Calculated properties

| crystal | symmetry | theory | result |
|---|---|---|---|
| MgHfPd2 | P4/mmm | OFR2 | volume of the unit cell 68.01 Å³; number of formula units Z 1 |
| MgZn2In2Se6 | P1, triclinic | PBEsol+D3 | cell volume 273.3 Å³; number of atoms in the cell 11 |
| rock-salt NbC | Fm-3m | mBEEF | unit-cell volume (8 atoms) 88.42 Å³ |
| WInO4 | P21/c, monoclinic | GGA-PBEsol | volume of the conventional unit cell (12 atoms) 145.0 Å³ |
| TaSi4C5 | P3m1, trigonal | PET-MAD-S 1.6 (machine-learned potential) | unit cell volume (Z = 1) 111.0 Å³; volume per atom 11.10 Å³ |
| BaCaAlF7 | P2/c | r2SCAN meta-GGA | unit cell volume 538.8 Å³; number of formula units Z 4 |
| hexagonal-diamond Ge | - | Tersoff (force field) | volume of the conventional unit cell 90.50 Å³; number of atoms in the cell 4 |
| Tm3AlO6 | P21/c, monoclinic | r2SCAN meta-GGA | unit cell volume (Z = 2) 230.4 Å³ |